First-principles data

* SrBi₂O₄ (No. 166), uniaxial strain ∥ [112̄0]: +1.5%: rVV10 volume 19.8 Å³ per atom
* HfSnS2 (R-3m): HSE06 formation energy -1.16 eV per atom
* ZnAu₂O₄ (No. 88): r2SCAN + spin-orbit coupling undoped Seebeck coefficient (a, 900 K) 803 μV/K, undoped Seebeck coefficient (c, 900 K) -838 μV/K
* VFe4Pd (F-43m), on the lattice of NbFe4Pd: PBEsol (remark: doubtful) density of states within about 0.2 eV of the Fermi level 0.982 states/eV per atom, spin polarisation near the Fermi level -8.47 %, largest spin moment on one atom 1.897 μB
* Mg2Zn3SSe4 (R3m): r2SCAN volume 23.4 Å³ per atom
* cubic BaF₂ (111)/tetragonal TeO₂ (110) junction: r2SCAN+rVV10 work of separation 0.308 J/m², shortest distance across 2.51 Å, interface dipole -0.172 eV
* GaPoBr (No. 14), Ni at the Ga position, in the growth environment that most promotes this defect: r2SCAN+rVV10 with HSE06 band edges (remark: further charges may be stable) formation energy with Fermi level at valence band top (charge +2) 1.68 eV, formation energy with Fermi level at valence band top (charge +1) 1.47 eV, formation energy with Fermi level at valence band top (charge 0) 1.63 eV, formation energy with Fermi level at valence band top (charge -1) 2.34 eV, formation energy with Fermi level at valence band top (charge -2) 4.53 eV, formation energy with Fermi level at valence band top (charge -3) 7.29 eV
* Ba₁₀N₅ICl₄ (No. 166): r2SCAN+rVV10 field gradient Vzz (I) 15.6 ×10²¹ V/m², field gradient's asymmetry (I) 0.00, quadrupole coupling size (I) 259 MHz, highest NQR line (I) 77.6 MHz
* ScGa₇P₈ (No. 216): r2SCANh formation energy -0.58 eV per atom
* Zr(NH₃)F₄ (No. 2): r2SCAN+rVV10 electron mass (at 6° from [110]) 3.4 m_e, electron mass (at 11° from [1−10]) 5.8 m_e
* Ba₂MgAs₂ (No. 36): r2SCAN (remark: signs depend on the cell's orientation) second-harmonic coefficient (d33) 19.3 pm/V, second-harmonic coefficient (d31) -11.8 pm/V, second-harmonic coefficient (d32) -7.43 pm/V
* Cs₃Dy₃ZrS₈ (No. 166): r2SCAN+rVV10 field gradient Vzz (Cs) -16.6 ×10²¹ V/m², field gradient's asymmetry (Cs) 0.39, quadrupole coupling size (Cs) 1.38 MHz, highest NQR line (Cs) 0.291 MHz, field gradient Vzz (Zr) 1.31 ×10²¹ V/m², field gradient's asymmetry (Zr) 0.00